Simulation summary

Ca2SnBi2 in P63/mmc by r²SCAN+rVV10 → volume 32 Å³/atom